DFT results

Formula & Space group & Method & Result \\
\hline
BaAuP & I-4m2 & PBEsol & volume of the unit cell (Z = 4) 297.2 Å³ \\
B1 PbSe & - & PBE & volume of the unit cell 240.7 Å³; number of formula units Z 4; volume per atom 30.08 Å³ \\
BaN$_{2}$ & C2/c & PBEsol & volume of the unit cell (12 atoms) 213.1 Å³ \\
ZnSb$_{2}$ & Pa-3 & r²SCAN+D4 & volume of the unit cell (Z = 4) 295.3 Å³ \\